First-principles data

According to r2SCAN+rVV10, P-3m1 CaI2(0001) with a Fd-3m HfW2(100) overlayer has a shortest distance across of 2.87 Å and an interface dipole of 0.910 eV.

According to r2SCAN+rVV10, Pa-3 RuSe2(100) with a Fm-3m Pt(100) overlayer has a shortest distance across of 2.31 Å and an interface dipole of 1.08 eV.

According to r2SCAN+rVV10, P4/nmm CuMnAs(001) with a Pnma Co2Si(001) overlayer has a shortest distance across of 2.25 Å.

At the r2SCAN+rVV10 level, Pmc21 AlInN2(100) [wurtzite (11-20)] with a Pm-3m NdZn(111) overlayer, coincidence cell 2 shows a shortest distance across of 1.95 Å and an interface dipole of -0.352 eV.

At the r2SCAN+rVV10 level, F-43m BAs(100) with a Cmcm CaTi2O4(001) overlayer shows a shortest distance across of 2.86 Å.

At the r2SCAN+rVV10 level, P42/mnm MgSb2O6(100) with a Fm-3m Ag(100) overlayer shows a shortest distance across of 2.22 Å and an interface dipole of -2.23 eV.

At the r2SCAN+rVV10 level, Fd-3m Ge(100) with a P-3m1 Ni2In3(01-11) overlayer shows a shortest distance across of 2.29 Å and an interface dipole of -0.232 eV.

According to r2SCAN+rVV10, I41/amd YSi2(101) on I-42m Cu2ZnGeS4(110) has a shortest distance across of 2.26 Å and an interface dipole of -1.66 eV.

At the r2SCAN+rVV10 level, C2/c Ta2O5(100) with a Pnma ZrGe(010) overlayer shows a shortest distance across of 2.13 Å and an interface dipole of -0.91 eV.

At the r2SCAN+rVV10 level, Pnnm FeP2(001) with a P4/mbm V3B2(100) overlayer shows a shortest distance across of 1.96 Å and an interface dipole of -1.27 eV.

According to r2SCAN+rVV10, Im-3m Fe(110) on I-42m Zr3GeO8(103) has a shortest distance across of 1.94 Å and an interface dipole of 0.48 eV.

According to r2SCAN+rVV10, F-43m ZnS(110) with a Fm-3m CoSi2(110) overlayer has a shortest distance across of 2.24 Å and an interface dipole of 0.523 eV.